Calculated properties

## Na2In2S3 [C2/m]
r²SCAN results
electron DOS mass mde: 0.29 m₀
NC (300 K): 4e+18 per cm³
CB1–CB2 separation: 1.27 eV
effective mass of holes: 0.78 m₀
hole density-of-states effective mass: 1.6 m₀
300 K effective density of valence-band states NV: 4.9e+19 per cm³